DFT results

With r²SCAN + spin-orbit coupling, we obtain for C10H9Cl2NO3 (P-1) a spin-splitting energy ΔE (VB) of 0.00 meV, a valence-band linear Rashba/Dresselhaus spin-splitting coefficient of 0.00 eV Å, a conduction-band spin splitting of 0.00 meV and a spin-splitting parameter α of the conduction band of 0.00 eV Å.

With r²SCAN + spin-orbit coupling, we obtain for Cl4GaHg2Na (P1) a spin-splitting energy ΔE (VB) of 4 meV and a conduction-band spin splitting of 59 meV.

With r²SCAN + spin-orbit coupling, we obtain for C5H5NS (P2_1/c) a spin-splitting energy ΔE (VB) of 0.00 meV, a valence-band linear Rashba/Dresselhaus spin-splitting coefficient of 0.00 eV Å, a conduction-band spin splitting of 0.00 meV and a spin-splitting parameter α of the conduction band of 0.00 eV Å.

With r²SCAN + spin-orbit coupling, we obtain for CuLaS3Sr (Pnma) a spin-splitting energy ΔE (VB) of 0.00 meV, a valence-band linear Rashba/Dresselhaus spin-splitting coefficient of 0.00 eV Å, a conduction-band spin splitting of 0.00 meV and a spin-splitting parameter α of the conduction band of 0.00 eV Å.

With r²SCAN + spin-orbit coupling, we obtain for C12H11NO3 (P-1) a spin-splitting energy ΔE (VB) of 0.00 meV, a valence-band linear Rashba/Dresselhaus spin-splitting coefficient of 0.00 eV Å, a conduction-band spin splitting of 0.00 meV and a spin-splitting parameter α of the conduction band of 0.00 eV Å.

With r²SCAN + spin-orbit coupling, we obtain for Ba3CaSi2 (Ibam) a spin-splitting energy ΔE (VB) of 0.00 meV, a valence-band linear Rashba/Dresselhaus spin-splitting coefficient of 0.00 eV Å, a conduction-band spin splitting of 0.00 meV and a spin-splitting parameter α of the conduction band of 0.00 eV Å.

With r²SCAN + spin-orbit coupling, we obtain for CaCeF6 (Fm-3m) a spin-splitting energy ΔE (VB) of 0.00 meV, a valence-band linear Rashba/Dresselhaus spin-splitting coefficient of 0.00 eV Å, a conduction-band spin splitting of 0.00 meV and a spin-splitting parameter α of the conduction band of 0.00 eV Å.

Calculations on C11H8IN3O2 (P-1) with r²SCAN + spin-orbit coupling yield a spin-splitting energy ΔE (VB) of 0.00 meV, a valence-band linear Rashba/Dresselhaus spin-splitting coefficient of 0.00 eV Å, a conduction-band spin splitting of 0.00 meV and a spin-splitting parameter α of the conduction band of 0.00 eV Å.

Calculations on O4SbY (C2/c) with r²SCAN + spin-orbit coupling yield a spin-splitting energy ΔE (VB) of 0.00 meV, a valence-band linear Rashba/Dresselhaus spin-splitting coefficient of 0.00 eV Å, a conduction-band spin splitting of 0.00 meV and a spin-splitting parameter α of the conduction band of 0.00 eV Å.

With r²SCAN + spin-orbit coupling, we obtain for AcHLiP (P4/nmm) a spin-splitting energy ΔE (VB) of 0.00 meV, a valence-band linear Rashba/Dresselhaus spin-splitting coefficient of 0.00 eV Å, a conduction-band spin splitting of 0.00 meV and a spin-splitting parameter α of the conduction band of 0.00 eV Å.

With r²SCAN + spin-orbit coupling, we obtain for AsCuO2 (P-1) a spin-splitting energy ΔE (VB) of 0.00 meV, a valence-band linear Rashba/Dresselhaus spin-splitting coefficient of 0.00 eV Å, a conduction-band spin splitting of 0.00 meV and a spin-splitting parameter α of the conduction band of 0.00 eV Å.

With r²SCAN + spin-orbit coupling, we obtain for C13H21NO3 (P2_1) a spin-splitting energy ΔE (VB) of 0.00 meV and a conduction-band spin splitting of 0.00 meV.

Calculations on Cl8Ga2LiRb (R-3) with r²SCAN + spin-orbit coupling yield a spin-splitting energy ΔE (VB) of 0.00 meV, a valence-band linear Rashba/Dresselhaus spin-splitting coefficient of 0.00 eV Å, a conduction-band spin splitting of 0.00 meV and a spin-splitting parameter α of the conduction band of 0.00 eV Å.

With r²SCAN + spin-orbit coupling, we obtain for B2BaGeO6 (R-3) a spin-splitting energy ΔE (VB) of 0.00 meV, a valence-band linear Rashba/Dresselhaus spin-splitting coefficient of 0.00 eV Å, a conduction-band spin splitting of 0.00 meV and a spin-splitting parameter α of the conduction band of 0.00 eV Å.

Calculations on AuBi5Na2O11 (P4/mbm) with r²SCAN + spin-orbit coupling yield a spin-splitting energy ΔE (VB) of 0.00 meV, a valence-band linear Rashba/Dresselhaus spin-splitting coefficient of 0.00 eV Å, a conduction-band spin splitting of 0.00 meV and a spin-splitting parameter α of the conduction band of 0.00 eV Å.

With r²SCAN + spin-orbit coupling, we obtain for C14H10N4 (P21/c) a spin-splitting energy ΔE (VB) of 0.00 meV, a valence-band linear Rashba/Dresselhaus spin-splitting coefficient of 0.00 eV Å, a conduction-band spin splitting of 0.00 meV and a spin-splitting parameter α of the conduction band of 0.00 eV Å.